Calculated properties

crystal, symmetry, method, result
K2H2Te, C2/c, DFT (PBEsol), frequency of the lowest Γ-point optical mode (negative values denote imaginary frequencies) -85.58 1/cm; mean electronic dielectric constant ε_∞ 3.657; direction-averaged n(0) 1.912
MgZr3, Cmcm, r2SCAN meta-GGA, frequency of the lowest Γ-point optical mode (negative values denote imaginary frequencies) 64.90 1/cm